Simulation summary

r²SCAN+D4 run on CdZn2Se3 (Cc) finished: calculated smallest direct gap = 1.548 eV
HSE06 hybrid DFT run on InAl4BP6 (P3m1), using the InAl4BAs6 cell parameters finished: calculated smallest direct gap = 0.871 eV
GW (G0W0@HSE06) run on CB4Cl6O (R3m), at 1 GPa finished: calculated smallest direct gap = 7.210 eV
LDA (VWN) run on MgBeZnTe3 (P3m1) finished: calculated smallest direct gap = 1.668 eV
TASK run on Ag4OBrI (I4mm) finished: calculated smallest direct gap = 2.288 eV
evGW0@r²SCAN run on Si2PN3 (P21), on the lattice of Ge2PN3 finished: calculated smallest direct gap = 3.031 eV, median of the optical transition energies = 6.803 eV
DD-PBE0 run on CsYCdCl6 (P312) finished: calculated smallest direct gap = 7.451 eV
HSE06 hybrid DFT run on SrY2Se4 (Fd-3m) finished: calculated smallest direct gap = 3.193 eV